{"formula": "cubic NaScOsH6", "sg": "F-43m, no. 216", "xc": "hybrid DFT (HSE06)", "frequency of the lowest Γ-point optical mode (negative values denote imaginary frequencies) [cm⁻¹]": 164.2}
{"formula": "wurtzite AlN", "sg": "P63mc", "case": "B on Al's site next to Hf on Al's site", "xc": "PBE0", "E(2+/+) - E_VBM [eV]": 0.56, "E(+/0) - E_VBM [eV]": 5.08, "acceptor ionization energy (0/-) [eV]": 5.43}
{"formula": "orthorhombic Cs2NaInBi2", "sg": "Ibam, no. 72", "xc": "r2SCAN+rVV10", "absolute value of the nuclear quadrupole coupling constant of sodium [MHz]": 1.73, "maximum sodium nuclear quadrupole resonance (NQR) frequency [MHz]": 0.872, "principal EFG component Vzz at the In site [×10²¹ V/m²]": 2.24, "electric field gradient asymmetry η at the indium nucleus": 0.01, "absolute value of the nuclear quadrupole coupling constant of indium [MHz]": 41.8, "maximum indium nuclear quadrupole resonance (NQR) frequency [MHz]": 6.97}
{"formula": "monoclinic Ag2In2SeS3", "sg": "C2, no. 5", "case": "antisite selenium on the sulfur sublattice, growth environment most conducive to this defect, lattice site 4c (0.25, 0.23, 0.26)", "xc": "r2SCAN+rVV10 with HSE06 band edges", "formation energy E_f of the defect with charge 0 for a Fermi level at the top of the valence band [eV]": 0.00}
{"formula": "HfTiSe2Te2", "sg": "P-3m1", "case": "+0.5% uniaxial strain along [11-20]", "xc": "r2SCAN+D3(BJ)", "cell volume per atom [A^3/atom]": 25.9}
{"formula": "orthorhombic La3GaOS5", "sg": "Pnma, no. 62", "xc": "DFT (r2SCAN)", "square root of the a-axis mean-square displacement of La at 298 K [Å]": 0.084, "b-axis RMS displacement of La at 298 K [Å]": 0.075, "298 K rms displacement ⟨u_c²⟩^(1/2) of lanthanum atoms [Å]": 0.087, "square root of the a-axis mean-square displacement of Ga at 298 K [Å]": 0.082, "b-axis RMS displacement of Ga at 298 K [Å]": 0.087, "298 K rms displacement ⟨u_c²⟩^(1/2) of gallium atoms [Å]": 0.093}
{"formula": "tetragonal RbYSe4", "sg": "P4/nbm, no. 125", "xc": "r2SCAN+rVV10", "principal EFG component Vzz at the Se site [×10²¹ V/m²]": 54.7, "electric field gradient asymmetry η at the selenium nucleus": 0.10}
{"formula": "tetragonal CaMnCoP2", "sg": "I-4m2, no. 119", "xc": "DFT (r2SCAN)", "Ca 3d projected DOS at the Fermi level (states/eV per Ca atom)": 0.18, "Mn 3d projected DOS at the Fermi level (states/eV per Mn atom)": 0.49, "Co 3d projected DOS at the Fermi level (states/eV per Co atom)": 0.44, "P 3p projected DOS at the Fermi level (states/eV per P atom)": 0.14}